Computed values

Q: What does PET-OMat-S+D3(BJ) (machine-learned potential) give for cubic BeMg3Te4 [P-43m]?
A: The unit cell volume is 239.4 Å³ and the number of formula units Z is 1.

Task: estimate the MACE-MPA-0 (machine-learned potential) result for cubic zirconium silicate [F-43m].
Answer: volume of the conventional unit cell (24 atoms) 579.2 Å³

Q: What does r2SCAN give for Co4CdInGe4 [C2/m]?
A: The unit-cell volume is 299.3 Å³, the number of formula units Z is 2 and the volume per atom is 14.96 Å³.

Task: estimate the PET-OMAD-S (machine-learned potential) result for rhombohedral Ca2PI [R-3m].
Answer: volume of the conventional unit cell (hexagonal axes, 12 atoms) 342.4 Å³